Calculated properties

IrPd2Sc3 (space group Cmmm, #65)
functional: r²SCAN
cell volume per atom: 17.4 Å^3/atom

BiO6Sr3 (space group R-3, #148), -1% axial strain in the [0001] direction
functional: MACE-MPA-0 (machine-learned potential)
cell volume per atom: 17.2 Å^3/atom